{"formula": "C14H26Cu2N4O10", "sg": "P-1", "xc": "r²SCAN+rVV10", "elastic constant (C24) [GPa]": 5.4, "elastic constant (C25) [GPa]": -0.7, "elastic constant (C26) [GPa]": 2.6, "elastic constant (C34) [GPa]": 16.3, "elastic constant (C35) [GPa]": 7.3, "elastic constant (C36) [GPa]": -5.8}
{"formula": "Zr3SnO8", "sg": "P1", "xc": "r2SCAN", "electron self-trapping energy [eV]": 0.37, "depth of the self-trapped electron's level [eV]": 1.51, "self-trapping energy of an electron on a metal or metalloid [eV]": 0.37}
{"formula": "SiSn", "sg": "P3m1", "case": "-1.5% biaxial strain in the (0001) plane", "xc": "B1WC", "calculated smallest direct gap [eV]": 1.429}
{"formula": "Sc2Pd2Zn", "sg": "Immm", "xc": "r2SCAN", "nearest neighbours (Pd–Zn) [Å]": 2.58, "nearest neighbours (Sc–Pd) [Å]": 2.71}
{"formula": "Sr3Ir2Ga4", "sg": "C2/m", "xc": "r2SCAN", "resistivity times mean free path along worst axis [×10⁻¹⁶ Ω m²]": 60.7}
{"formula": "I-Cu2MoS4", "sg": "I-42m", "case": "substitutional W on the Cu site (WCu)", "xc": "the study of a defect in HSE06 (with r²SCAN+rVV10's lattice and size correction)", "defect's donor level by HSE06, below the conduction-band bottom [eV]": 1.09, "defect's deepest level by HSE06, from the nearer band edge [eV]": 0.90}
{"formula": "PaC", "sg": "Fm-3m", "xc": "r2SCAN", "states at Fermi level with spin-orbit coupling [per eV per atom]": 0.81}
{"formula": "amorphous GeSeS (atomic ratio Ge:Se:S = 18:65.6:16.4)", "xc": "a learned potential", "density [g/cm³]": 3.658, "number density [atoms/nm³]": 31.405, "mean coordination": 2.362}
{"formula": "Zr3AsP2", "sg": "P6_3/mmc", "xc": "r2SCAN", "remark": "metallic, and in good metals electrons carry most of the heat", "bulk over shear modulus": 1.76, "longitudinal sound speed [km/s]": 6.37, "transverse sound speed [km/s]": 3.62, "mean sound speed [km/s]": 4.03, "Debye temperature [K]": 448, "minimum lattice thermal conductivity [W/(m K)]": 1.1}
{"formula": "LiZnInCl6", "sg": "P-31c", "xc": "r2SCAN", "energy above hull [meV/atom]": 31, "cohesive energy [eV/atom]": 2.98, "density [g/cm³]": 3.30}
{"formula": "Rb2AsI5", "sg": "I4mm", "xc": "HSE06", "calculated band gap [eV]": 2.61}
{"formula": "Sr2ScAg3Sn4", "sg": "P-4m2", "xc": "r2SCAN", "interband ε2 (0.5 eV)": 24, "interband ε2 (0.75 eV)": 24, "interband ε2 (1 eV)": 17, "interband ε2 (1.25 eV)": 19, "interband ε2 (1.5 eV)": 19, "interband ε2 (2 eV)": 15}
{"formula": "Sr3Mg6In5", "sg": "Immm", "xc": "r²SCAN with the coupling to phonons", "Sommerfeld coefficient γ in r2SCAN, with any correction for spin-orbit coupling [mJ/(mol K²)]": 28.46}
{"formula": "chalcopyrite AgAlSe2", "xc": "r²SCAN-L", "energy of formation [eV per atom]": -0.70}
{"formula": "VCo2Ir", "sg": "P4/mmm", "xc": "r2SCAN", "nearest neighbours (Co–Co) [Å]": 2.56, "nearest neighbours (V–Ir) [Å]": 2.56}
{"formula": "Ho3SnSe2", "sg": "Immm", "xc": "r²SCAN+rVV10", "density [g/cm³]": 8.50, "energy above competing phases [meV/atom]": 8, "states at Fermi level [per eV per atom]": 0.28}
{"formula": "VCoAs", "sg": "F-43m", "xc": "r2SCAN", "bulk modulus [GPa]": 160}
{"formula": "LaAuGa6", "sg": "P4/mmm", "xc": "r2SCAN", "volume [Å³ per atom]": 19.7}
{"formula": "Ga2AsSb(110) contacted by Nb", "xc": "r2SCAN", "interface energy [J/m²]": 0.35}
{"formula": "Ti4O3F9", "sg": "C2", "xc": "r²SCAN+U shifted to the HSE06 gap", "refractive index at long wavelengths": 2.16, "electronic permittivity": 4.67, "birefringence at long wavelengths": 0.610, "birefringence at 589 nm": 0.643, "onset of direct absorption at 1 per μm [eV]": 1.29}
{"formula": "LaPd2BiAs", "sg": "P4/nmm", "xc": "r2SCAN", "electrons per atom (filled shells, As 4p)": 3.5, "band centre from the Fermi level (filled shells, As 4p) [eV]": -3.78}
{"formula": "InAl2N3", "sg": "Pmn2_1", "xc": "PBE0", "calculated band gap [eV]": 3.20}
{"formula": "C12H17IO3", "sg": "P2_1", "xc": "HSE06", "calculated band gap [eV]": 4.59}
{"formula": "tetragonal BaTiO3(110) with an orthorhombic Bi2S3(100) overlayer", "xc": "r²SCAN+rVV10", "work of separation [J/m²]": 0.690, "shortest distance across [Å]": 2.79, "interface dipole [eV]": 0.216}
{"formula": "SrCa5O6", "sg": "C2/m", "case": "hole carriers", "xc": "r²SCAN+SOC", "highest power factor over relaxation time (300 K) [×10¹⁰ W/(m K² s)]": 21, "highest power factor over relaxation time (600 K) [×10¹⁰ W/(m K² s)]": 57, "highest power factor over relaxation time (900 K) [×10¹⁰ W/(m K² s)]": 77}
{"formula": "LaCoSi3", "sg": "I4mm", "xc": "r2SCAN", "plasma energy [eV]": 3.8, "root mean square Fermi speed [×10⁶ m/s]": 0.50, "states of both spins at Fermi level [per eV per atom]": 0.37, "electron phonon coupling lambda": 0.39, "transport electron phonon coupling": 0.39, "phonon energy below which half of the transport coupling lies [meV]": 25}
{"formula": "KCa(CO3)2", "sg": "C2/c", "xc": "r2SCAN", "volume [Å³ per atom]": 13.7}
{"formula": "Sc4CO", "sg": "Imma", "xc": "r2SCAN", "reflectance (450 nm) [%]": 28, "reflectance (550 nm) [%]": 46, "reflectance (633 nm) [%]": 44, "reflectance (650 nm) [%]": 45}
{"formula": "LaPt3Ge", "sg": "P4mm", "xc": "HSE06", "remark": "without LO-TO splitting", "top optical phonon [cm⁻¹]": 285}
{"formula": "Tl2C2O4", "sg": "P21/c", "xc": "r2SCAN", "calculated gap slope with log volume [eV]": 2.90, "calculated least direct gap slope with log volume [eV]": 1.70}
{"formula": "CaYBiSe4", "sg": "P2/m", "case": "calculated at 300 K", "xc": "r²SCAN+rVV10", "frequency below which heat is carried in 100 nm grains (50%) [cm-1]": 61, "frequency below which heat is carried in 100 nm grains (90%) [cm-1]": 155}
{"formula": "LiZnSH", "sg": "R-3m", "xc": "PBEsol", "lowest optical phonon at the zone centre (negative if imaginary) [cm⁻¹]": 61.64, "mean electronic relative permittivity": 5.176, "long-wavelength refractive index (mean over directions)": 2.275, "birefringence (extraordinary less ordinary index)": -0.139}